crystal  symmetry  system  method  result
tantalite-(Mn) (MnTa₂O₆)  -  600 K  r²SCAN+U  phonon thermal conductivity 3.0 W/m-K; monoisotopic lattice thermal conductivity 3.0 W/m-K; lattice thermal conductivity including grain-boundary scattering (100 nm grains) 2.5 W/m-K; lattice thermal diffusivity 0.93 mm²/s; volumetric heat capacity at constant volume 3.22 MJ/(m³ K); mode-heat-capacity-weighted average anharmonic linewidth as a percentage of frequency 3.7
Mo2Te3Se  P3m1  at 300 K  r²SCAN+rVV10  phonon thermal conductivity 19 W/m-K; monoisotopic lattice thermal conductivity 21 W/m-K; lattice thermal conductivity including grain-boundary scattering (100 nm grains) 9.1 W/m-K; lattice thermal diffusivity 12 mm²/s; volumetric heat capacity at constant volume 1.60 MJ/(m³ K); mode-heat-capacity-weighted average anharmonic linewidth as a percentage of frequency 0.39
Nb₃O₇F  Cm, monoclinic  300 K  r2SCAN  κL,a 7.1 W/m-K; b-direction phonon thermal conductivity kph 7.4 W/m-K; c-axis lattice thermal conductivity 7.8 W/m-K
Ca₂Ga₂Se₂S₃  P-3m1, trigonal  600 K  r²SCAN+rVV10  κL,a 6.3 W/m-K; b-direction phonon thermal conductivity kph 6.3 W/m-K
CoFeAlO₄ (cobalt iron aluminum oxide)  P4₁22, tetragonal  300 K  r²SCAN+U  phonon thermal conductivity 19 W/m-K; monoisotopic lattice thermal conductivity 19 W/m-K; lattice thermal conductivity including grain-boundary scattering (100 nm grains) 8.1 W/m-K; lattice thermal diffusivity 6.4 mm²/s; volumetric heat capacity at constant volume 2.98 MJ/(m³ K); mode-heat-capacity-weighted average anharmonic linewidth as a percentage of frequency 1.3
ecandrewsite (ZnTiO₃)  -  600 K  r2SCAN  phonon thermal conductivity 3.2 W/m-K; monoisotopic lattice thermal conductivity 3.2 W/m-K; lattice thermal conductivity including grain-boundary scattering (100 nm grains) 2.7 W/m-K; lattice thermal diffusivity 0.86 mm²/s; volumetric heat capacity at constant volume 3.73 MJ/(m³ K); mode-heat-capacity-weighted average anharmonic linewidth as a percentage of frequency 7.3
CsLaS₂ (cesium lanthanum sulfide)  R-3m, rhombohedral  300 K  r²SCAN+rVV10  κL,a 3.5 W/m-K; b-direction phonon thermal conductivity kph 3.5 W/m-K; c-axis lattice thermal conductivity 2.5 W/m-K
KNaSmTaO₅  P4/nmm, tetragonal  300 K  r2SCAN  κL,a 3.2 W/m-K; b-direction phonon thermal conductivity kph 3.2 W/m-K; c-axis lattice thermal conductivity 1.9 W/m-K
K₄SnTe₂Se₂  Pnma, orthorhombic  300 K  r²SCAN+rVV10  κL,a 0.31 W/m-K; b-direction phonon thermal conductivity kph 0.47 W/m-K; c-axis lattice thermal conductivity 0.37 W/m-K
melilite-type Y₂Be₂SiO₇  -  300 K  r2SCAN  phonon thermal conductivity 7.7 W/m-K; monoisotopic lattice thermal conductivity 7.7 W/m-K; lattice thermal conductivity including grain-boundary scattering (100 nm grains) 4.6 W/m-K; lattice thermal diffusivity 3.0 mm²/s; volumetric heat capacity at constant volume 2.56 MJ/(m³ K); mode-heat-capacity-weighted average anharmonic linewidth as a percentage of frequency 1.6
Ga₂TaSbO₈  Cmmm, orthorhombic  600 K  r2SCAN  phonon thermal conductivity 6.6 W/m-K; monoisotopic lattice thermal conductivity 6.6 W/m-K; lattice thermal conductivity including grain-boundary scattering (100 nm grains) 5.2 W/m-K; lattice thermal diffusivity 1.9 mm²/s; volumetric heat capacity at constant volume 3.51 MJ/(m³ K); mode-heat-capacity-weighted average anharmonic linewidth as a percentage of frequency 4.2
CsSmSiS₄  P2₁2₁2₁, orthorhombic  600 K  r²SCAN+rVV10  phonon thermal conductivity 0.56 W/m-K; monoisotopic lattice thermal conductivity 0.56 W/m-K; lattice thermal conductivity including grain-boundary scattering (100 nm grains) 0.51 W/m-K; lattice thermal diffusivity 0.37 mm²/s; volumetric heat capacity at constant volume 1.49 MJ/(m³ K); mode-heat-capacity-weighted average anharmonic linewidth as a percentage of frequency 4.5